{"formula": "cubic BiHgBaCs", "sg": "F4̄3m", "xc": "DFT-PBEsol", "conventional cell volume [Å³]": 624.8, "number of atoms in the cell": 16}